{"formula": "Nb3Zn3N", "sg": "Fd-3m", "xc": "r2SCAN meta-GGA", "ε_2^inter(0.5 eV)": 57, "ε_2^inter(0.75 eV)": 39, "ε_2^inter(1 eV)": 41, "ε_2^inter(1.25 eV)": 33, "ε_2^inter(1.5 eV)": 24, "ε_2^inter(2 eV)": 22}